First-principles data

Crystal; Space group; System; Method; Result
La₂MgIr₄Sb₃; P4̄m2, tetragonal; -; DFT-r2SCAN; "plasma energy 2.99 eV; square root of the mean-square Fermi velocity 4.18 ×10⁵ m/s; figure of merit ρ0λ 24.8 ×10⁻¹⁶ Ω m²; min. plasma freq. 2.60 eV; maximum plasma frequency 3.17 eV; best-axis ρλ 22.2 ×10⁻¹⁶ Ω m²"
NbO₂I (100) surface; Pnma, orthorhombic; -; r²SCAN+D4; surface energy per unit area 0.1 J/m²
Y2Ru2O7; Fd-3m; -; DFT-HSE06; theoretical minimum direct band gap 1.79 eV
SrGe₂O₅; P1̄, triclinic; electrons as charge carriers; r²SCAN with spin–orbit coupling; "largest ratio of power factor to scattering time at 300 K 2.4 ×10¹⁰ W/(m K² s); largest ratio of power factor to scattering time at 600 K 6.7 ×10¹⁰ W/(m K² s); largest ratio of power factor to scattering time at 900 K 12 ×10¹⁰ W/(m K² s)"